Simulation summary

compound; symmetry; theory; average volume per atom [A^3/atom]
B2 Ir5 Sc2 Zn1; P4/mbm, No. 127; r²SCAN; 13.3